According to r2SCAN meta-GGA, Hf3FeRh2 intermetallic [P4/mmm] has a cell volume V of 100.6 Å³ and a number of formula units Z of 1.

At the GGA-PBEsol level, HfRhCoGa intermetallic [F-43m] shows a volume of the conventional unit cell (Z = 4) of 229.9 Å³.

According to r²SCAN+rVV10, α-stannous sulfide [Pnma] has a cell volume V (Z = 4) of 196.5 Å³.

According to r2SCAN meta-GGA, SnC7 (tin carbide) [P-43m] has a conventional cell volume (8 atoms) of 64.68 Å³ and a volume per atom of 8.085 Å³.

According to r2SCAN meta-GGA, hafnium disilicide [P6222] has a volume of the conventional unit cell of 144.1 Å³ and a number of formula units Z of 3.

According to HSE06+D3(BJ), ScSeF [C2/m] has a cell volume (Z = 4) of 207.8 Å³ and a volume per atom of 17.32 Å³.

At the DFT-LDA level, NbWTi2O8 (niobium tungsten titanium oxide) [Pm] shows a cell volume of 127.3 Å³ and a number of formula units Z of 1.

At the SevenNet-l3i5 (machine-learned potential) level, Ti3TaO8 (titanium tantalum oxide) [Immm] shows a volume of the unit cell (Z = 2) of 266.5 Å³.

According to SCAN+rVV10, ordered Al0.25In0.5Ga0.25Se0.5S0.5 [Cm] has a unit cell volume (16 atoms) of 388.1 Å³.

At the r2SCAN meta-GGA level, TiTaNbC3 (titanium tantalum niobium carbide) [Imm2] shows a volume of the unit cell of 130.2 Å³, a number of atoms in the cell of 12 and a volume per atom of 10.85 Å³.

At the PET-OMat-S+D3(BJ) (machine-learned potential) level, C36H32O4 [P-1] (remark: doubtful: the cell isn't fully relaxed) shows a volume of the conventional unit cell of 655.6 Å³ and a number of atoms in the cell of 72.

According to SevenNet-l3i5 (machine-learned potential), Th5Bi3 [P63/mcm] has a unit cell volume of 501.9 Å³, a number of atoms in the cell of 16 and a volume per atom of 31.37 Å³.

According to GGA-PBE, BrC2Th2 [C2/m] has a unit cell volume of 210.7 Å³ and a number of atoms in the cell of 10.

At the HSE06 hybrid DFT level, F2Fe2OSe2Sr2 [I4/mmm] shows a conventional cell volume (Z = 2) of 316.5 Å³ and a volume per atom of 17.58 Å³.

According to r2SCAN meta-GGA, RuCo2NiSi8 (ruthenium cobalt nickel silicide) [R3m] has a conventional cell volume (hexagonal axes, Z = 3) of 473.7 Å³.

According to sX-LDA, La3ScO (lanthanum scandium oxide) [Pm-3m] has a unit cell volume of 130.4 Å³ and a number of atoms in the cell of 5.